When InAlGe2 (P4/mmm) is calculated with PET-OMAD-S (machine-learned potential) (remark: doubtful: it relaxed to a cell whose proportions differ from the given one's by over 8%), the bulk modulus is 62 GPa. When Mn2 S4 Ti1 (Cm) is calculated with DFT (r2SCAN), the bulk modulus is 59 GPa. We ran DFT (LDA) on H6 Ir1 Na1 Pb1 (P3m1) and found that its bulk modulus is 28 GPa. We ran DFT (r2SCAN) on CaHf2TeO8 (Cmmm) and found that its bulk modulus is 189 GPa.